Simulation summary

r²SCAN+U gives rhombohedral MnIn2HfO6 in R3 a first-neighbor distance r(Hf–O) of 2.04 angstrom, a first-neighbor distance r(In–O) of 2.12 angstrom and a first-neighbor distance r(Mn–O) of 2.12 angstrom.
HSE06 with spin–orbit coupling gives p-type conduction in triclinic zinc hexafluoroarsenate (Zn(AsF6)2) in P-1 (remark: The holes are so heavy that they may hop rather than move in bands, which the calculation assumes) a thermopower S with 1e+18 carriers/cm³ at 600 K of 869 μV/K, a thermopower S with 1e+19 carriers/cm³ at 600 K of 670 μV/K, a thermopower S with 1e+20 carriers/cm³ at 600 K of 472 μV/K and a thermopower S with 1e+21 carriers/cm³ at 600 K of 274 μV/K.
r²SCAN+rVV10 gives C32H26Mn2N4O10 in P-1 a C45 of -3.1 GPa, a C46 of -6.1 GPa and a C56 of 4.5 GPa.
MACE-MPA-0+D3(BJ) (machine-learned potential) predicts that monoclinic magnesium metastannate (MgSnO3) in P2_1/m (under biaxial strain of -3% in the (001) plane) has a lowest zone-centre optic mode frequency (negative when imaginary) of 85.57 cm^-1.
optB86b-vdW predicts that CdI2-type hafnium diselenide (+3% [1-100]/[0001] shear strain) has a lowest zone-centre optic mode frequency (negative when imaginary) of 90.90 cm^-1.
GGA-PBEsol gives orthorhombic MoIr2(100) surface in Pnma (9.5 Å thick layer) a workfunction of 4.99 eV.
MACE-MPA-0 (machine-learned potential) gives tetragonal FeIr4Mg3 in P4/mmm a formation energy per atom of -0.23 eV per atom.
vdW-DF2 predicts that monoclinic TaTiW4 in C2/m (under uniaxial strain of +1.6% in the [010] direction) has a theoretical E_g of 0.00 eV.
r²SCAN+U predicts that Co3P6O20 in C2221 has an average QTAIM charge of Co of 1.93 e, an average QTAIM charge of P of 3.89 e and an average QTAIM charge of O of -1.46 e.
GGA-PBEsol gives Hf2Ta5 in I4/mmm a theoretical E_g of 0.00 eV.
r²SCAN predicts that rhombohedral ScPd4Ga3 in R-3m has a worst-axis resistivity scaling figure of merit ρ_0 × λ of 15.8 ×10⁻¹⁶ Ω m².
r²SCAN predicts that monoclinic CuGa2VN4 in Pm has a theoretical density of 5.39 g/cm^3, an energy relative to the most stable decomposition products of 161 meV per atom, a cohesive energy (E_coh) of 4.68 eV per atom and an electronic density of states at the Fermi level N(E_F) of 0.12 per eV per atom.